First-principles data

monoclinic Zn2Pt3Mg2 (space group C2/m) / DFT-r2SCAN / E_hull: 78 meV atom⁻¹ / E_coh: 4.01 eV per atom / Fermi-level density of states: 0.30 per eV per atom / Sommerfeld parameter γ from the bare DOS at E_F: 4.90 mJ/(mol K²) / crystallographic density D_x: 11.17 g cm⁻³ / formation enthalpy with spin-orbit coupling: -0.628 eV per atom
monoclinic Ga4RuY (space group P21/m) / DFT-r2SCAN / E_hull: 92 meV atom⁻¹ / E_coh: 4.14 eV per atom / Fermi-level density of states: 0.36 per eV per atom / Sommerfeld parameter γ from the bare DOS at E_F: 5.04 mJ/(mol K²) / crystallographic density D_x: 7.36 g cm⁻³